First-principles data

With PBE+U, we obtain for Zn2FeGaO5 (P63/mmc) (remark: another spin order may be lower) a net magnetic moment per f.u. of 5.00 Bohr magnetons. With DFT (r2SCAN), we obtain for TaRuBe4 (F-43m) a net magnetic moment of 0.00 μB/formula unit. Calculations on SrMnSn2Br8 (P2/m) with r2SCAN+U+rVV10 yield a total magnetic moment of 0.00 μB per formula unit. Calculations on orpiment (As2S3) with optB86b-vdW yield a total spin moment per formula unit of 0.00 μB. Calculations on RuCo3Ag (R3m) with TM (remark: another spin order may be lower) yield a total magnetic moment per formula unit of 5.78 μB. Calculations on Bi5Ga2O12 (C2/m) with DFT (r2SCAN) (remark: the magnetic order is undecided) yield a total magnetic moment of 0.97 μB/formula unit. Calculations on MnPt2Cu6 (C2/m) with HSEsol (remark: not the ground state) yield a magnetic moment of 4.46 μB/formula unit. Calculations on CoIr3 (I4/mmm) with DFT (r2SCAN) yield a magnetic moment of 2.6 μB/formula unit.